According to SevenNet-l3i5 (machine-learned potential), BaAl2ZrO6 in R32 has a conventional cell volume (hexagonal axes, 30 atoms) of 334.3 Å³.

At the LAK level, Rb2NiF6 in Fm-3m shows a conventional cell volume of 580.4 Å³ and a number of atoms in the cell of 36.

According to optB86b-vdW, Nb3Se2 in I4/mmm has a conventional cell volume (Z = 2) of 194.7 Å³ and a volume per atom of 19.47 Å³.

At the DFT-PBEsol level, Cs2HgSe in Pm-3m shows a conventional cell volume (Z = 4) of 639.1 Å³.

According to DFT (r2SCAN), Ta2SiB in P6_3/mmc has a conventional cell volume of 114.2 Å³ and a number of formula units Z of 2.

According to rVV10, BaBi2S4 in R-3m has a conventional cell volume (hexagonal axes) of 597.7 Å³ and a number of atoms in the cell of 21.

According to DFT (r2SCAN), Pd6ZnBi in P4/mmm has a conventional cell volume of 126.9 Å³ and a number of formula units Z of 1.

At the DFT (r2SCAN) level, C40 CrSi2 in P6222 shows a conventional cell volume of 104.2 Å³ and a number of atoms in the cell of 9.

According to DFT-PBEsol, RbAuC2 in P4_2/mmc has a conventional cell volume (Z = 2) of 211.2 Å³ and a volume per atom of 26.40 Å³.

At the DFT-PBE level, cubic ZrO2 in Fm-3m shows a conventional cell volume (Z = 4) of 134.1 Å³.

According to revTPSS, rhombohedral titanous fluoride has a conventional cell volume (hexagonal axes) of 363.8 Å³, a number of atoms in the cell of 24 and a volume per atom of 15.16 Å³.

At the MACE-MPA-0 (machine-learned potential) level, Zn5HgO6 in C2/m shows a conventional cell volume of 265.5 Å³ and a number of formula units Z of 2.